First-principles data

When monoclinic Zn3NiTe5 (space group #4) is calculated with r2SCAN+rVV10 (remark: the magnetic order is undecided), the total magnetic moment per formula unit is 0.00 μB.
We ran DFT-r2SCAN on W6O15N (space group Pm) and found that its total magnetic moment per formula unit is 0.71 μB.
When FeSi-type TcSi is calculated with DFT-r2SCAN, the total magnetic moment per formula unit is 0.00 μB.
We ran rev-vdW-DF2 on tetragonal pentamolybdenum trisilicide (space group #140) and found that its total magnetic moment per formula unit is 0.00 μB.
We ran PBE0 on triclinic manganese orthovanadate (Mn3V2O8) (space group #2) (remark: another spin order may be lower) and found that its total magnetic moment per formula unit is 15.00 μB.
When orthorhombic Er3Ni2Al2Si2 (space group #38) is calculated with DFT-PBEsol (remark: 4f moments left out), the total magnetic moment per formula unit is 0.00 μB.
We ran DFT-r2SCAN on Y3AlN (space group Pm-3m) and found that its total magnetic moment per formula unit is 0.00 μB.
We ran DFT-r2SCAN on TiCuH (space group P4/nmm) and found that its total magnetic moment per formula unit is 0.00 μB.
We ran DFT-r2SCAN on triclinic La5Sc3Ti3O18 (space group #2) and found that its total magnetic moment per formula unit is 0.00 μB.
We ran DFT-r2SCAN on IrCu3 (space group R-3m) and found that its total magnetic moment per formula unit is 0.00 μB.
We ran r2SCAN+rVV10 on CuTaO3 (space group R-3c) and found that its total magnetic moment per formula unit is 0.00 μB.
We ran DFT-r2SCAN on cubic V6NiP (space group #200) (remark: another spin order may be lower) and found that its total magnetic moment per formula unit is 3.1 μB.
When tetragonal Sr8RuMn3O16 (space group #139) is calculated with PBE+U (remark: other calculations of this phase find no net moment), the total magnetic moment per formula unit is 12.91 μB.
When monoclinic Mn4P3 (space group #12) is calculated with HISS (remark: other calculations of this phase find no net moment), the total magnetic moment per formula unit is 11.47 μB.
We ran DFT-r2SCAN on MoTc6Ge (space group P-6m2) and found that its total magnetic moment per formula unit is 0.00 μB.
We ran DFT-r2SCAN on ThMn12-type YFe12 and found that its total magnetic moment per formula unit is 30.42 μB.